Calculated properties

strontium indium rhodium oxide (Sr2InRhO6) (space group No. 225) | r2SCAN | highest zero-field quadrupole resonance frequency of the O nuclei 1.90 MHz
barium neodymium manganese oxide (Ba4NdMn3O12) (space group No. 166) | r2SCAN+U | mean onsite force constant of the barium atoms 69 N/m | mean onsite force constant of the neodymium atoms 208 N/m | mean onsite force constant of the manganese atoms 398 N/m | mean onsite force constant of the oxygen atoms 157 N/m
hexagonal YInO3 (space group No. 185), Y self-interstitial (Y_{i}) | r2SCAN with HSE06 band edges (remark: further charges may be stable) | no. of unpaired electrons for defect charge +3 0.00 | no. of unpaired electrons for defect charge +2 1
amorphous Si3N4, Cr on Si's site | HSE06 (remark: this method missed its lab check in oxides; a learned potential made the glass) | 1σ site-to-site variation in the vertical trap level above E_V, charge state change 0 to -1 0.53 eV | 1σ site-to-site variation in the vertical trap level above E_V, charge state change -1 to 0 0.51 eV | 1σ site-to-site variation in the vertical trap level above E_V, charge state change -2 to -1 0.36 eV
In0.3125Ga0.6875As0.8125P0.1875/InP on InP(001) | HSE06 with spin–orbit coupling | barrier height for electrons going from In0.3125Ga0.6875As0.8125P0.1875 to InP 0.188 eV | barrier height for holes going from In0.3125Ga0.6875As0.8125P0.1875 to InP 0.480 eV | computed E_g(In0.3125Ga0.6875As0.8125P0.1875) 0.717 eV | computed E_g(InP) 1.384 eV
Ca3VN3 (space group Cmcm), Si on N's site, site 8g at 0.19 0.62 0.25 | r2SCAN with HSE06 band edges | emission linewidth at room temperature for hole capture by the -1 charge state 0.33 eV
Pt-Mg-Ga compound Pt2MgGa2 (space group No. 8) | PBEsol | electronic DOS in a window of about ±0.4 eV centered on the Fermi energy 0.338 states/eV per atom | alloy formation enthalpy from the P-3m1 parent compounds Pt2Mg3 and Pt2Ga3 -55.89 meV per atom
titanium tantalum gallium carbide (TiTaGaC) (space group No. 186) | r2SCAN | C_abs/V of a small sphere in water (400–700 nm) 12 μm²/μm³ | C_abs/V of a small sphere in water (700–1350 nm) 5.0 μm²/μm³